Calculated properties

According to r2SCAN, TiZr6Sb2 [P-62m, no. 189] has an unsigned quadrupole coupling constant (QCC) of Sb of 38.4 MHz and a maximum antimony nuclear quadrupole resonance (NQR) frequency of 11.5 MHz.

At the r2SCAN+DMFT at 600 K with a fixed double counting, paramagnetic level, Ni9Fe11Si12 [Amm2, no. 38] (double counting: fixed, bands: r2scan, kelvin: 600) shows a DMFT-calculated electronic gap of the paramagnet of 0.0 eV and a max. local √⟨m_z²⟩ (DMFT) of 1.89 Bohr magnetons.

At the r2SCAN level, Al5Mg5Sr2 [Pmmm, no. 47] shows an elastic stiffness constant C11 of 104 GPa, an elastic stiffness constant C12 of 25.0 GPa, an elastic stiffness constant C13 of 24.9 GPa, an elastic stiffness constant C22 of 87.4 GPa, an elastic stiffness constant C23 of 18.3 GPa and an elastic stiffness constant C33 of 82.9 GPa.

According to r2SCAN, VMnAs [P4/nmm] has a √⟨u²⟩ per Cartesian component for V at 0 K of 0.041 Å, a √⟨u²⟩ per Cartesian component for Mn at 0 K of 0.047 Å and a √⟨u²⟩ per Cartesian component for As at 0 K of 0.038 Å.

According to HSE06, YCu4Ga2 [I4/mmm] (on the lattice of YCu4Al2) has a theoretical band gap of 0.00 eV.

According to r2SCAN+rVV10, Nb(110)/Al4CO4(010) (remark: this method failed a lab check: work of separation) has a work of separation per unit area of 1.89 J/m².

According to DD-RSH-CAM, a Mg-on-Na antisite (Mg_Na) in Mg2Na14Te9 [P-3, no. 147] (multiplicity 2, Wyckoff letter c, fractional position 0, 0, 0.25) (remark: further charges may be stable) has a (0/1+) level relative to the valence band maximum of 3.92 eV and a (0/1+) level's depth below the conduction band minimum of 0.11 eV.

At the r2SCAN level, Bi2BaS4 [Cmcm, no. 63] (remark: doubtful) shows a hole effective mass mh* harmonically averaged over directions of 0.448 m_e.

At the r2SCAN+rVV10 level, CsAgPuCl6 [P-31c] shows an electron DOS mass mde of 14 m_e, a 300 K effective density of conduction-band states NC of 1.3e+21 per cm³, an energy distance to the next-lowest conduction band with the same spin orientation of 0.00 eV, an absolute energy difference between the majority- and minority-spin conduction band edges of 1.08 eV, a mh of 19 m_e and a valence-band density-of-states effective mass of 9.3 m_e.

At the HSE06 level, a complex of an O monovacancy and a Cl atom occupying an O lattice site (V_O–Cl_O) in wurtzite zinc oxide [P63mc, no. 186] shows a net spin moment at charge +3 of 0 Bohr magnetons and a net spin moment at charge +1 of 0 Bohr magnetons.

According to r2SCAN+rVV10 with HSE06 band edges, Cr on Ga's site in Ga3AlSb4 [P-43m] (in the growth that favours it most) has a formation energy in the +1 charge state with the Fermi level at the valence band maximum of 1.87 eV, a formation energy in the 0 charge state with the Fermi level at the valence band maximum of 1.71 eV, a formation energy in the -1 charge state with the Fermi level at the valence band maximum of 2.04 eV and a formation energy in the -2 charge state with the Fermi level at the valence band maximum of 2.90 eV.

At the r2SCAN level, La8O8Te3Se [P4/mmm, no. 123] shows a mh* (ab plane) of 0.43 m_e.

According to r2SCAN, AuBiO2 [P21/m, no. 11] has a valence-band density-of-states effective mass of 2.2 m_e, an effective density of states at the valence band edge at 300 K of 8e+19 per cm³ and an energy offset between the first and second valence bands of 0.37 eV.

At the LDA level, ScNi5 [P6/mmm] (+4.5% shear strain between [1-100] and [11-20]) shows a magnetic moment of 0.24 μ_B/atom.

According to PBEsol, the (101) surface of Cr5Al [P4/mmm] (10.9 Å film) (remark: doubtful) has an E_vac − EF of 3.96 eV.

At the r2SCAN level, rooseveltite (bismuth arsenate) shows an unsigned quadrupole coupling constant (QCC) of As of 46.7 MHz and a maximum arsenic nuclear quadrupole resonance (NQR) frequency of 26.9 MHz.